Calculated properties

Bi2Sn3Te2S4 in R-3m / r2SCAN with spin–orbit coupling (remark: The undoped crystal's own electrons and holes change the coefficient by 10 μV/K or more up to 10¹⁹ per cm³ at 300 K, up to 10²⁰ at 600 K and up to 10²⁰ at 900 K, and the second set's often at heavier doping and lower temperature too. Those values hang on the gap, and on giving electrons and holes the same relaxation time. r2SCAN usually makes a gap too narrow. HSE06 gives these bands a gap of 0.12 eV) / S (undoped, 300 K) 57 uV/K / S (undoped, 600 K) 47 uV/K / S (undoped, 900 K) 31 uV/K
SnAs4Se7 in P-3m1 / r2SCAN with spin–orbit coupling (remark: The undoped crystal's own electrons and holes change the coefficient by 10 μV/K or more up to 10¹⁸ per cm³ at 300 K, up to 10¹⁹ at 600 K and up to 10²⁰ at 900 K, and the second set's often at heavier doping and lower temperature too. Those values, of which some even have their sign reversed, hang on the gap, and on giving electrons and holes the same relaxation time. r2SCAN usually makes a gap too narrow. HSE06 gives these bands a gap of 0.42 eV) / S (undoped, 300 K) -182 uV/K / S (undoped, 600 K) -83 uV/K
FeAs4 in C2/m / r2SCAN with spin–orbit coupling (remark: The undoped crystal's own electrons and holes change the coefficient by 10 μV/K or more up to 10¹⁸ per cm³ at 300 K, up to 10¹⁹ at 600 K and up to 10²⁰ at 900 K, and the second set's often at heavier doping and lower temperature too. Those values hang on the gap, and on giving electrons and holes the same relaxation time. r2SCAN usually makes a gap too narrow. HSE06 gives these bands a gap of 0.66 eV) / S (undoped, 300 K) 162 uV/K / S (undoped, 600 K) 103 uV/K / S (undoped, 900 K) 38 uV/K
ordered GeTe0.5Se0.5 in Pmc2_1 / HSE06 with spin–orbit coupling / S (undoped, 300 K) 63 uV/K / S (undoped, 600 K) 74 uV/K / S (undoped, 900 K) 76 uV/K
Pd5GaAs in P4/mmm / r2SCAN with spin–orbit coupling (remark: The undoped crystal's own electrons and holes change the coefficient by 10 μV/K or more up to 10²⁰ per cm³ at 300 K, up to 10²¹ at 600 K and up to 10²¹ at 900 K, and the second set's often at heavier doping and lower temperature too. Those values hang on the overlap, and on giving electrons and holes the same relaxation time. r2SCAN can close a real gap) / Seebeck coefficient Sa of the undoped material at 300 K 2 uV/K / Seebeck coefficient Sa of the undoped material at 600 K 3 uV/K / Seebeck coefficient Sa of the undoped material at 900 K 5 uV/K / intrinsic Scc(300 K) 6 uV/K / intrinsic Scc(600 K) 12 uV/K / intrinsic Scc(900 K) 17 uV/K
trigonal HoH3 / HSE06 hybrid DFT / Seebeck coefficient Sa of the undoped material at 300 K 19 uV/K / Seebeck coefficient Sa of the undoped material at 600 K 13 uV/K / Seebeck coefficient Sa of the undoped material at 900 K 11 uV/K / intrinsic Scc(300 K) 77 uV/K / intrinsic Scc(600 K) 54 uV/K / intrinsic Scc(900 K) 45 uV/K
half-Heusler LiInSn / HSE06 with spin–orbit coupling / S (undoped, 300 K) -39 uV/K / S (undoped, 600 K) -48 uV/K / S (undoped, 900 K) -48 uV/K
YAlC in Cmcm / HSE06 with spin–orbit coupling / S (undoped, 300 K) -9 uV/K / S (undoped, 600 K) -15 uV/K / S (undoped, 900 K) -17 uV/K
As2P in C2/m / HSE06 with spin–orbit coupling / intrinsic Seebeck coefficient along the direction of highest electrical conductivity at 900 K 93 uV/K / 900 K undoped thermopower along the axis of second-highest σ -541 uV/K / zero-doping Seebeck coefficient at 900 K in the third most conductive principal direction -522 uV/K
RhF3 in R-3c / r2SCAN with spin–orbit coupling (remark: The undoped crystal's own electrons and holes change the coefficient by 10 μV/K or more up to 10¹⁸ per cm³ at 900 K, and the second set's often at heavier doping and lower temperature too. Those values hang on the gap, and on giving electrons and holes the same relaxation time. r2SCAN usually makes a gap too narrow. HSE06 gives these bands a gap of 3.12 eV) / S (undoped, 900 K) -437 uV/K
Cu2MoO4 in Fddd / r2SCAN with spin–orbit coupling / Seebeck coefficient Sa of the undoped material at 900 K 70 uV/K / undoped b-axis Seebeck coefficient at 900 K 20 uV/K / intrinsic Scc(900 K) 895 uV/K
Bi2Te2S in P2_1/m / r2SCAN with spin–orbit coupling (remark: The undoped crystal's own electrons and holes change the coefficient by 10 μV/K or more up to 10¹⁹ per cm³ at 300 K, up to 10²⁰ at 600 K and up to 10²¹ at 900 K, and the second set's often at heavier doping and lower temperature too. Those values, of which some even have their sign reversed, hang on the gap, and on giving electrons and holes the same relaxation time. r2SCAN usually makes a gap too narrow. HSE06 gives these bands a gap of 0.18 eV) / intrinsic Seebeck coefficient along the direction of highest electrical conductivity at 300 K -238 uV/K / intrinsic Seebeck coefficient along the direction of highest electrical conductivity at 600 K -225 uV/K / intrinsic Seebeck coefficient along the direction of highest electrical conductivity at 900 K -206 uV/K / 300 K undoped thermopower along the axis of second-highest σ -30 uV/K / 600 K undoped thermopower along the axis of second-highest σ 38 uV/K / 900 K undoped thermopower along the axis of second-highest σ 56 uV/K
InSe2 in C2/m / r2SCAN with spin–orbit coupling (remark: The undoped crystal's own electrons and holes change the coefficient by 10 μV/K or more up to 10¹⁸ per cm³ at 600 K and up to 10¹⁹ at 900 K, and the second set's often at heavier doping and lower temperature too. Those values, of which some even have their sign reversed, hang on the gap, and on giving electrons and holes the same relaxation time. r2SCAN usually makes a gap too narrow. HSE06 gives these bands a gap of 0.87 eV) / zero-doping Seebeck coefficient at 300 K in the third most conductive principal direction -649 uV/K / zero-doping Seebeck coefficient at 600 K in the third most conductive principal direction -380 uV/K / zero-doping Seebeck coefficient at 900 K in the third most conductive principal direction -291 uV/K
kesterite Cu2ZnGeS4 in I-4 / r2SCAN with spin–orbit coupling (remark: The undoped crystal's own electrons and holes change the coefficient by 10 μV/K or more up to 10¹⁸ per cm³ at 900 K, and the second set's often at heavier doping and lower temperature too. Those values hang on the gap, and on giving electrons and holes the same relaxation time. r2SCAN usually makes a gap too narrow. HSE06 gives these bands a gap of 1.91 eV) / S (undoped, 600 K) -498 uV/K / S (undoped, 900 K) -290 uV/K
Sr2ZnAsP in Cmc2_1 / HSE06 with spin–orbit coupling / Seebeck coefficient Sa of the undoped material at 900 K -304 uV/K / undoped b-axis Seebeck coefficient at 900 K 121 uV/K / intrinsic Scc(900 K) -519 uV/K
Bi3O2S3 in I4/mmm / HSE06 with spin–orbit coupling / Seebeck coefficient Sa of the undoped material at 300 K -466 uV/K / Seebeck coefficient Sa of the undoped material at 600 K -243 uV/K / Seebeck coefficient Sa of the undoped material at 900 K -165 uV/K
TiRuGe in Ima2 / HSE06 with spin–orbit coupling / S (undoped, 300 K) 5 uV/K / S (undoped, 600 K) 4 uV/K / S (undoped, 900 K) -3 uV/K
Cd2P3I in C2/c / HSE06 with spin–orbit coupling / intrinsic Seebeck coefficient along the direction of highest electrical conductivity at 900 K -568 uV/K / 900 K undoped thermopower along the axis of second-highest σ -426 uV/K / zero-doping Seebeck coefficient at 900 K in the third most conductive principal direction -722 uV/K
BaZnTiSe4 in P4/nbm / r2SCAN with spin–orbit coupling / Seebeck coefficient Sa of the undoped material at 900 K 629 uV/K
Ca2CrN3 in P-1 / r2SCAN with spin–orbit coupling (remark: The undoped crystal's own electrons and holes change the coefficient by 10 μV/K or more up to 10¹⁹ per cm³ at 900 K, and the second set's often at heavier doping and lower temperature too. Those values, of which some even have their sign reversed, hang on the gap, and on giving electrons and holes the same relaxation time. r2SCAN usually makes a gap too narrow. HSE06 gives these bands a gap of 2.04 eV) / S (undoped, 600 K) -377 uV/K / S (undoped, 900 K) -317 uV/K
ordered CdGeAs1.5P0.5 in C2 / HSE06 with spin–orbit coupling / intrinsic Seebeck coefficient along the direction of highest electrical conductivity at 600 K -420 uV/K / intrinsic Seebeck coefficient along the direction of highest electrical conductivity at 900 K -310 uV/K / 600 K undoped thermopower along the axis of second-highest σ -504 uV/K / 900 K undoped thermopower along the axis of second-highest σ -327 uV/K / zero-doping Seebeck coefficient at 600 K in the third most conductive principal direction -498 uV/K / zero-doping Seebeck coefficient at 900 K in the third most conductive principal direction -327 uV/K
Ca2MgBiSb in Cmc21 / HSE06 with spin–orbit coupling / intrinsic Scc(300 K) 535 uV/K / intrinsic Scc(600 K) 291 uV/K / intrinsic Scc(900 K) 206 uV/K
2H-MoSe2 / r2SCAN with spin–orbit coupling (remark: The undoped crystal's own electrons and holes change the coefficient by 10 μV/K or more up to 10¹⁸ per cm³ at 900 K, and the second set's often at heavier doping and lower temperature too. Those values hang on the gap, and on giving electrons and holes the same relaxation time. r2SCAN usually makes a gap too narrow. HSE06 gives these bands a gap of 1.37 eV) / Seebeck coefficient Sa of the undoped material at 600 K -137 uV/K / Seebeck coefficient Sa of the undoped material at 900 K -66 uV/K / intrinsic Scc(600 K) -310 uV/K / intrinsic Scc(900 K) -210 uV/K